Calculated properties

Q: What does r2SCAN+rVV10 with HSE06 band edges give for the cubic indium phosphide (110)/cubic potassium telluride (110) heterointerface?
A: The Ev(film) - Ev(substrate) is 0.82 eV and the Ec(film) - Ec(substrate) is -0.58 eV.

Q: What does r2SCAN+rVV10 with HSE06 band edges give for the tetragonal cadmium tin phosphide (110)/rhombohedral aluminum fluoride (10-14) heterointerface?
A: The Ev(film) - Ev(substrate) is 6.28 eV and the Ec(film) - Ec(substrate) is -3.26 eV.

Q: What does r2SCAN+rVV10 with HSE06 band edges give for the cubic gallium nitride (110)/cubic ruthenium ditelluride (110) heterointerface, fit 2?
A: The Ev(film) - Ev(substrate) is -1.01 eV and the Ec(film) - Ec(substrate) is 1.30 eV.

Task: estimate the r2SCAN+rVV10 with HSE06 band edges result for Ia-3 Pr2O3(110) on Fm-3m K2SiF6(110) (remark: 4f levels left out).
Answer: Ev(film) - Ev(substrate) 4.22 eV and Ec(film) - Ec(substrate) -0.94 eV

Task: estimate the r2SCAN+rVV10 with HSE06 band edges result for the tetragonal bismuth oxyiodide (001)/tetragonal zirconium silicate (110) heterointerface.
Answer: Ev(film) - Ev(substrate) 2.40 eV and Ec(film) - Ec(substrate) -2.08 eV

Q: What does r2SCAN+rVV10 with HSE06 band edges give for the tetragonal Ca4As2O(001)/cubic strontium selenide (100) heterointerface?
A: The Ev(film) - Ev(substrate) is 1.15 eV and the Ec(film) - Ec(substrate) is 0.07 eV.

Q: What does r2SCAN+rVV10 with HSE06 band edges give for the monoclinic copper germanium selenide (010)/cubic sodium chloride (110) heterointerface?
A: The Ev(film) - Ev(substrate) is 3.67 eV and the Ec(film) - Ec(substrate) is -2.54 eV.

Q: What does r2SCAN+rVV10 with HSE06 band edges give for Fm-3m HgF2(111) on Pnma BaCO3(100)?
A: The Ev(film) - Ev(substrate) is -1.47 eV and the Ec(film) - Ec(substrate) is -5.25 eV.

Q: What does r2SCAN+rVV10 with HSE06 band edges give for the rhombohedral strontium orthovanadate (0001)/rhombohedral barium orthovanadate (0001) heterointerface?
A: The Ev(film) - Ev(substrate) is 0.209 eV and the Ec(film) - Ec(substrate) is 0.0995 eV.

Task: estimate the r2SCAN+rVV10 with HSE06 band edges result for Fm-3m PrN(100) on Fm-3m GeTe(100) (remark: 4f levels left out).
Answer: Ev(film) - Ev(substrate) -0.956 eV and Ec(film) - Ec(substrate) -0.820 eV

Task: estimate the r2SCAN+rVV10 with dielectric-dependent hybrid r2SCAN band edges result for the tetragonal copper aluminum diselenide (110)/tetragonal AlGaAs2(112) [zincblende (110)] heterointerface, fit 3 (remark: not checked against measurements).
Answer: Ev(film) - Ev(substrate) -0.40 eV and Ec(film) - Ec(substrate) 0.31 eV

Q: What does r2SCAN+rVV10 with HSE06 band edges give for Pbcn MgTe2O5(110) on P3121 Te(10-10)?
A: The Ev(film) - Ev(substrate) is -1.17 eV and the Ec(film) - Ec(substrate) is 1.69 eV.

Task: estimate the r2SCAN+rVV10 result for Fd-3m Si(100) on I-42d ZnSiAs2(100), fit 2 (remark: this method missed its lab check).
Answer: Ev(film) - Ev(substrate) -0.28 eV and Ec(film) - Ec(substrate) -0.86 eV

Task: estimate the r2SCAN+rVV10 with HSE06 band edges result for Fm-3m GeTe(100) on Fm-3m NaBr(100).
Answer: Ev(film) - Ev(substrate) 3.03 eV and Ec(film) - Ec(substrate) -2.03 eV

Q: What does r2SCAN+rVV10 with HSE06 band edges give for P21/m TiS3(001) on F-43m AlSb(110)?
A: The Ev(film) - Ev(substrate) is -0.02 eV and the Ec(film) - Ec(substrate) is -0.49 eV.

Task: estimate the r2SCAN+rVV10 with HSE06 band edges result for P-42m AgIn5Se8(001) on Pm-3m BaSnO3(100).
Answer: Ev(film) - Ev(substrate) 0.561 eV and Ec(film) - Ec(substrate) -0.842 eV